Computed values

In4Pd2Ho5 (Pbam) was studied in r2SCAN, where its Vzz(Pd) equals 12.3 ×10²¹ V/m², its EFG asymmetry (Pd) equals 0.42, its size of the Pd NMR quadrupolar coupling CQ equals 196 MHz and its highest Pd NQR frequency equals 56.8 MHz.

Within PBEsol, SrO3 (Aea2) (sheared by +1.5% between the [100] and [010] axes) is found to have an εs of 10.

NiRu (P3m1) was studied in r2SCAN, where its theoretical density equals 10.85 g/cc, its average nearest-neighbor distance equals 2.538 Å, its lattice parameter along the a axis equals 2.612 Å, its lattice parameter c equals 12.41 Å and its mean distance between the nickel site and the 12 closest atoms equals 2.575 Å.

Within r2SCAN+rVV10, La6SbSe3S2 (C2/m) is found to have a C_abs/V of a small sphere in water (400–700 nm) of 20 μm²/μm³ and a C_abs/V of a small sphere in water (700–1350 nm) of 25 μm²/μm³.

VCoNiS4 (Imma) was studied in r2SCAN, where its DOS(EF) equals 0.64 per eV per atom.

Within r2SCAN, Zn3Ag2Pd (P4/mmm) is found to have a Vzz(Pd) of 2.20 ×10²¹ V/m², an EFG asymmetry (Pd) of 0.00, a size of the Pd NMR quadrupolar coupling CQ of 35.1 MHz, a highest Pd NQR frequency of 10.5 MHz, a Vzz(Ag) of 0.71 ×10²¹ V/m² and an EFG asymmetry (Ag) of 0.00.

Cd3CeP3 (P63/mmc) was studied in r2SCAN, where its average Ce Bader charge equals 1.68 e, its average Cd Bader charge equals 0.61 e and its average P Bader charge equals -1.17 e.

Within r2SCAN+rVV10 with HSE06 band edges, the LiI (100) [Fm-3m]/ScNiBi (110) [F-43m] heterojunction is found to have a valence band offset (LiI relative to ScNiBi) of -3.98 eV and a conduction band offset (LiI relative to ScNiBi) of 0.783 eV.

Within LAK, Al2AsP (P-3m1) (superlattice period 2 + 2) is found to have a calculated bandgap energy of 0.0 eV.

Cd4As5P3 (P1) was studied in HSE06, where its alloy formation enthalpy from the Pna21 parent compounds CdP2 and CdAs2 equals 21.09 meV atom⁻¹.

Interstitial H in Mg2TaN3 (C2/m) was studied in HSE06, where its trap level Et − Ev (+/0) equals 2.13 eV and its trap depth Ec − Et (+/0) equals 0.00 eV.

rubidium metatitanate (Cmce) (T/K = 300) was studied in r2SCAN, where its phonon thermal conductivity equals 1.2 W m-1 K-1, its lattice thermal conductivity κ_pure of isotopically pure material equals 1.2 W m-1 K-1, its lattice thermal conductivity κL for 100 nm grains equals 1.1 W m-1 K-1, its thermal diffusivity due to phonons equals 0.70 mm²/s, its CV/V equals 1.73 MJ/(m³ K) and its heat-capacity-weighted anharmonic linewidth (% of frequency) equals 5.6.

C14 Al2Hf was studied in r2SCAN, where its smallest aluminum–aluminum separation d_min equals 2.55 Å and its nearest-neighbour Hf–Al distance equals 3.07 Å.

Within r2SCAN with spin–orbit coupling, n-type carriers in PtSeS (P3m1) (remark: The undoped crystal's own electrons and holes change the coefficient by 10 μV/K or more up to 10¹⁸ per cm³ at 300 K, up to 10¹⁹ at 600 K and up to 10²⁰ at 900 K, and the second set's often at heavier doping and lower temperature too. Those values hang on the gap, and on giving electrons and holes the same relaxation time. r2SCAN usually makes a gap too narrow. HSE06 gives these bands a gap of 0.58 eV) is found to have a (S²σ/τ)_max at T = 300 K of 46 ×10¹⁰ W/(m K² s), a (S²σ/τ)_max at T = 600 K of 120 ×10¹⁰ W/(m K² s) and a (S²σ/τ)_max at T = 900 K of 180 ×10¹⁰ W/(m K² s).

Within r2SCAN, Al7Mg5O16 (P2/m) is found to have an average Bader volume of Mg of 4.9 Å^3, an average Bader volume of Al of 3.2 Å^3 and an average Bader volume of O of 13.9 Å^3.

N-type carriers in Cd2HgSeS2 (Cmc21) was studied in HSE06 with spin–orbit coupling, where its Seebeck coefficient at 600 K and a carrier concentration of 1e+18 cm⁻³ equals -318 μV/K, its Seebeck coefficient at 600 K and a carrier concentration of 1e+19 cm⁻³ equals -142 μV/K and its Seebeck coefficient at 600 K and a carrier concentration of 1e+20 cm⁻³ equals -44 μV/K.

Within r2SCAN with hybrid band edges, the Al0.8Mg0.2O1.4/1L-MoSe2 interface (remark: a learned potential made the glass; this method failed its lab check) is found to have a conduction band offset (Al0.8Mg0.2O1.4 relative to MoSe2) of 2.07 eV and a valence band offset (MoSe2 relative to Al0.8Mg0.2O1.4) of 3.113 eV.

Within r2SCAN, Mn4Ti5Hf (P4/mmm) is found to have a nearest-neighbour Ti–Mn distance of 2.57 Å and a nearest-neighbour Hf–Ti distance of 3.02 Å.

CoTe6O13 (P-1) (at 300 K) was studied in r2SCAN+U, where its cubic anharmonicity of the forces at classical thermal amplitudes as a percentage of the harmonic term equals 15, its percentage share of four-phonon interactions in the scattering of heat-conducting phonons equals 9 and its tunnelling contribution as a percentage of thermal conductivity equals 31.

Within r2SCAN with spin–orbit coupling, MnNiCu2 (I-4m2) is found to have a magnetization due to electron spin of 1.08 T.

Within r2SCAN, a (1 1 1) slab of fcc platinum (9.0 Å thick) is found to have a workfunction of 5.8 eV. In the lab, the (111) surface of Pt (Fm-3m) shows a work function of 5.7 eV (single crystal, (111) face, photoemission).

lithium iodide (P63mc) was studied in r2SCAN and r2SCAN+rVV10, where its εs equals 5. As measured, LiI (Fm-3m) has a static permittivity of 16.85.

Within r2SCAN+rVV10, LaOF (101) [P4/nmm] on a Mo (110) [Im-3m] substrate (remark: an idealized interface; this method failed its lab check) is found to have an inverse interfacial capacitance density in the static limit of -2.5 m²/F and an interface contribution to EOT (relaxed ions) of -0.9 Å.

cesium magnesium fluoride (P63/mmc) was studied in HSE06, where its calculated bandgap energy equals 9.0 eV.